At the MACE-MPA-0 (machine-learned potential) level, CoCu2Ni2 (space group I4mm, No. 107) shows a unit cell volume (10 atoms) of 113.8 Å³.
According to HSE06 hybrid DFT, Ta2VPd9 (space group P-3m1, No. 164) has a unit cell volume of 180.9 Å³ and a number of atoms in the cell of 12.
At the TPSS level, rock-salt TaC (space group Fm-3m, No. 225) shows a unit cell volume (8 atoms) of 89.49 Å³ and a volume per atom of 11.19 Å³.
At the revTPSS level, zinc-blende Si0.5Ge0.5 shows a unit cell volume of 172.3 Å³ and a number of atoms in the cell of 8.
At the r2SCAN meta-GGA level, CaTiPt2Sn (space group I-4m2, No. 119) shows a unit cell volume (10 atoms) of 206.6 Å³ and a volume per atom of 20.66 Å³.
At the r²SCAN+U level, CuFe2O4 (space group P4122, No. 91) shows a unit cell volume (Z = 4) of 295.7 Å³.
At the r2SCAN meta-GGA level, Zr4FePt (space group I422, No. 97) shows a unit cell volume (12 atoms) of 238.2 Å³.
According to SevenNet-l3i5 (machine-learned potential), SrBiS2Cl (space group C2/m, No. 12) has a unit cell volume (Z = 4) of 594.2 Å³.
According to DFT-LDA, ZnCoS2 (space group P-4m2) has a unit cell volume of 66.29 Å³, a number of formula units Z of 1 and a volume per atom of 16.57 Å³.
At the MACE-MPA-0 (machine-learned potential) level, Heusler CuRh2Sn (space group Fm-3m, No. 225) shows a unit cell volume of 240.9 Å³ and a number of formula units Z of 4.
According to r2SCAN meta-GGA, rock-salt VN (space group Fm-3m, No. 225) has a unit cell volume (8 atoms) of 68.92 Å³ and a volume per atom of 8.615 Å³.
According to r2SCAN meta-GGA, Ag2SbGaTe4 (space group C2, No. 5) has a unit cell volume of 543.5 Å³, a number of atoms in the cell of 16 and a volume per atom of 33.97 Å³.
At the r²SCAN+rVV10 level, Sn2ZrS3Te3 (space group P3m1, No. 156) shows a unit cell volume of 247.0 Å³ and a number of formula units Z of 1.
According to vdW-DF2, RuSn8 (space group P-62m, No. 189) has a unit cell volume (9 atoms) of 281.4 Å³.
At the vdW-DF3-opt1 level, NiAuTe (space group F-43m, No. 216) shows a unit cell volume (Z = 4) of 227.4 Å³.
According to SevenNet-0 (machine-learned potential), Ga4AlP2Bi3 (space group R3m, No. 160) has a unit cell volume (hexagonal axes, 30 atoms) of 827.7 Å³.
According to DFT (PBEsol), ordered Cd0.125Hg0.125Zn0.75S (space group P3m1, No. 156) has a unit cell volume (16 atoms) of 328.8 Å³.
At the r2SCAN meta-GGA level, Ba5Sb2O10 (space group Cmc21, No. 36) shows a unit cell volume of 1166 Å³ and a number of atoms in the cell of 68.
According to HSE06 hybrid DFT, Nb5Fe (space group P4/mmm, No. 123) has a unit cell volume (6 atoms) of 102.4 Å³.
At the PBE+D3(BJ) level, W2MoReS8 (space group P-6m2, No. 187) shows a unit cell volume of 207.0 Å³, a number of formula units Z of 1 and a volume per atom of 17.25 Å³.
At the r²SCAN+rVV10 level, TlMgCl3 (space group Pnma, No. 62) shows a unit cell volume of 484.8 Å³, a number of atoms in the cell of 20 and a volume per atom of 24.24 Å³.
According to r2SCAN meta-GGA, Mg2Mn2S3Te (space group R3m, No. 160) has a unit cell volume (hexagonal axes) of 597.0 Å³ and a number of formula units Z of 3.
At the WC level, ordered Mg0.5Zn0.5Sr (space group Fm-3m, No. 225) shows a unit cell volume (16 atoms) of 489.7 Å³.
According to r2SCAN meta-GGA, Na2NiPdF6 (space group R3, No. 146) has a unit cell volume (hexagonal axes) of 377.4 Å³ and a number of formula units Z of 3.